First-principles data

[r2SCAN+rVV10] RaBiO2Br (Cmcm): volume per atom = 24.0 Å³ per atom
[HSE] ScVO3 (Pnma): high-frequency dielectric constant ε_∞ = 5.00, refractive index (RI) = 2.24, optical anisotropy Δn = 0.207, sub-gap reflectivity R = 0.146, electronic polarizability = 7.05 Å³ per formula unit
[r2SCAN+U] monoclinic Sr2CdPuO6 (P21/c): energy above hull (E_hull) = 12 meV atom⁻¹, density = 7.06 g/cm³
[r²SCAN] triclinic GeO2 (P1): energy above hull (E_hull) = 132 meV atom⁻¹, crystal binding energy relative to isolated atoms = 4.87 eV atom⁻¹, density = 3.51 g/cm³; vs experimental value: GeO2 (phase not stated): cohesive energy = 5.01 eV per atom (heats of formation); GeO2 (tetragonal, P42/mnm): density = 6.3 g/cm³
[HSE06 with spin–orbit coupling] monoclinic TaAs2 (C2/m): electrical conductivity per relaxation time σ/τ of the undoped material in its most conductive direction at room temperature = 11 ×10¹⁸ per Ω m s, electrical conductivity per relaxation time σ/τ of the undoped material in its most conductive direction at 600 K = 20 ×10¹⁸ per Ω m s, electrical conductivity per relaxation time σ/τ of the undoped material in its most conductive direction at 900 K = 29 ×10¹⁸ per Ω m s, second-highest principal conductivity over scattering time at room temperature without doping = 7.1 ×10¹⁸ per Ω m s, second-highest principal conductivity over scattering time at 600 K without doping = 14 ×10¹⁸ per Ω m s, second-highest principal conductivity over scattering time at 900 K without doping = 23 ×10¹⁸ per Ω m s
[r²SCAN] orthorhombic Y6Co2Al (Immm): Curie–Weiss θ = 477 K
[r²SCAN] orthorhombic Mo2CoB2 (Immm): density of states at the Fermi energy = 0.52 per eV per atom
[SevenNet-0 (machine-learned potential)] tetragonal CoPd2CuO (P4/mmm): volume per atom = 12.2 Å³ per atom
[PBEsol+DMFT] cubic FeRh2Ge (Fm-3m), keeping the FeCo2Ge lattice: highest long-lived on-site d-electron moment in the paramagnetic (PM) phase = 2.655 μB, largest instantaneous d-electron local moment = 2.816 μB
[r2SCAN+rVV10] monoclinic BaHfSe3 (C2/c): mean Bader atomic volume of barium = 28.3 Å3, mean Bader atomic volume of hafnium = 12.9 Å3, mean Bader atomic volume of selenium = 33.3 Å3
[GGA-PBEsol] tetragonal TiSiP (P4/nmm), +1% [110] uniaxial strain: volume per atom = 14.5 Å³ per atom
[r²SCAN] tetragonal YbMn2Ge2 (I4/mmm): resistivity × MFP, worst axis = 42.7 ×10⁻¹⁶ Ω m²